DFT results

r²SCAN+rVV10 run on GdHI (R-3m) finished: unit cell volume (hexagonal axes, Z = 6) = 428.2 Å³
SCAN+rVV10 run on ZrSc₃ (P4/mmm) finished: unit cell volume (4 atoms) = 96.26 Å³
DFT-r2SCAN run on CuPt₅Ni₄ (P4/mmm) finished: conventional cell volume (Z = 1) = 131.9 Å³, volume per atom = 13.19 Å³
DFT-HSE06 run on nickel monoaluminide (NiAl) (Amm2) finished: volume of the conventional unit cell (12 atoms) = 163.8 Å³